Computed values

| crystal | symmetry | case | theory | remark | result | experimental value |
|---|---|---|---|---|---|---|
| FeHf on amorphous HfO2 | - | - | r2SCAN with HSE06 band edges | a learned potential made the glass; doubtful | barrier height Φ$_{Bp}$ 4.236 eV | - |
| Ta$_3$Te$_2$Se$_4$ | P3m1 | - | r2SCAN+rVV10 | - | average volume of tantalum atoms by Bader partitioning 14.7 Å³; average volume of tellurium atoms by Bader partitioning 32.8 Å³; average volume of selenium atoms by Bader partitioning 28.3 Å³ | - |
| Ti$_2$W | P$\bar{3}$m1 | - | DFT-r2SCAN | - | ħω_p (intraband, unscreened) 4.52 eV; smallest principal value of unscreened ħω_p 4.04 eV; lowest plasmon frequency 9.84 eV; −Re(ε)/Im(ε) at a wavelength of 633 nm 0.23; percentage of solar radiation absorbed by an opaque slab 38 %; visible light transmittance of a 10 nm film 29 % | - |
| ZrTiO4 | P1 | - | DFT-r2SCAN | - | distance to the convex hull 21 meV/atom; energy of cohesion 7.14 eV atom⁻¹; density 5.12 g cm⁻³ | ZrTiO4 (orthorhombic, Pbcn): density = 5.15 g/cm³ (theoretical density from unit cell) |
| CuSnP | P$\bar{3}$m1 | - | r2SCAN+rVV10 | - | formation energy -0.03 eV atom⁻¹ | - |
| La$_2$MgPtO$_6$ | R$\bar{3}$ | free holes | r2SCAN with spin–orbit coupling | - | thermoelectric power (TEP) at 900 K with doping of 1e+18 per cubic centimetre 814 μV/K; thermoelectric power (TEP) at 900 K with doping of 1e+19 per cubic centimetre 616 μV/K; thermoelectric power (TEP) at 900 K with doping of 1e+20 per cubic centimetre 417 μV/K; thermoelectric power (TEP) at 900 K with doping of 1e+21 per cubic centimetre 218 μV/K | - |
| Pbcn Rh2S3(001) on Fd-3m ZnCr2O4(110), fit 2 | - | - | r2SCAN+rVV10 | - | ideal work of separation (W$_{sep}$) 1.78 J/m^2; minimum distance across the interface d$_{min}$ 2.07 Å; interfacial dipole shift 0.489 eV | - |
| sinoite (Si$_2$N$_2$O) | - | V$_\text{N}$–H$_\text{i}$ complex | DFT-r2SCAN | v_N–H_i(+4) may not be converged; v_N–H_i can rearrange into a lower defect; at or just beyond a band edge in HSE06 | transition level ε(2+/4+) measured from the VBM -1.12 eV | - |